Crystal; Space group; Method; Result
SnTe₂; P3̄m1, no. 164; rev-vdW-DF2; "cell volume V 93.87 Å³; number of formula units Z 1; volume per atom 31.29 Å³"
RhNbO₄; C2/m, no. 12; DFT (r2SCAN); volume of the unit cell (Z = 6) 403.9 Å³